| Formula | Symmetry | lab value | Method | b-axis lattice constant [Å] | Density [g cm⁻³] | Average nearest-neighbour interatomic distance [Å] | Shortest O–X distance (X in the first shell) [Å] | Maximum distance from O to its first-shell neighbors [Å] |
|---|---|---|---|---|---|---|---|---|
| NO₂ | No. 2 | NO2 (solid, Im-3): density 1.979 g/cm³ (78 K) | HSE06+D3 | 4.033 | 1.886 | 1.189 | 1.188 | 1.189 |